Formula & Space group & Method & Remark & Formation enthalpy [eV per atom] & experimental value \\
\hline
Ca3Mg2Cu2As4 & P-3m1 & SCAN & doubtful: it includes the strain energy of another functional's geometry & -0.98 & - \\
Cs2TaI6 & Fm-3m & PET-OMat-S (machine-learned potential) & - & -1.09 & - \\
Ca3NiIn3Si2 & P-62m & r2SCAN & - & -0.48 & - \\
BaRhAl2 & Cmcm & r2SCAN & - & -0.65 & - \\
Pb2O3 & P21/c & r²SCAN+rVV10, corrected for spin-orbit coupling & - & -1.05 & formation enthalpy = -491.7 kJ/mol (298 K) \\
Bi8S3 & R-3m & r²SCAN+rVV10 & - & -0.17 & - \\
NbGa & Cmcm & r²SCAN-L & - & -0.35 & - \\
Mn2Sn3O8 & C2/m & WC & doubtful: it includes the strain energy of another functional's geometry & -1.49 & - \\
MnS2 & C2/m & r²SCAN+rVV10 & - & -0.80 & MnS2 (hauserite, Pa-3): formation enthalpy = -223.8 kJ/mol (298.15 K) \\
La2Zn4Al3Ge & P-4m2 & r2SCAN & - & -0.47 & - \\
Ta2W2Co & I4/mmm & r²SCAN+rVV10 & not the ground state & -0.10 & - \\
Sb2SSe2 & Pnnm & MACE-MPA-0 (machine-learned potential) & - & -0.20 & - \\
TaZr3 & Pmm2 & r2SCAN & - & 0.14 & - \\
beryllonite (NaBePO4) & P21/c & RPBE & - & -2.31 & - \\
Ti2TaGe & Fm-3m & PBEsol & - & -0.31 & - \\
Co2ZnAl & Fm-3m & r2SCAN & - & -0.20 & - \\
kieserite-type FeSO4·H2O & - & r²SCANh & - & -1.43 & formation enthalpy = -297.3 kcal/mol for FeSO4(H2O) (szomolnokite) \\
La3AgAl3Si2 & P-62m & r2SCAN & - & -0.56 & - \\
Ca3TaTi2O9 & P-3m1 & LDA & doubtful: it includes the strain energy of another functional's geometry & -3.63 & - \\
PbLaFe2O6 & Imm2 & r²SCAN+U & - & -2.07 & - \\
Ca2CrTaO6 & C2/m & r²SCAN+U & - & -3.19 & - \\
MgZn3Cd2S2Se4 & Cm & TM & doubtful: it includes the strain energy of another functional's geometry & -0.73 & - \\
Na3Ca2EuBiSb2 & Amm2 & r²SCAN+rVV10 & - & -0.92 & - \\
CsCl-type LaTl & Pm-3m & r2SCAN & - & -0.54 & - \\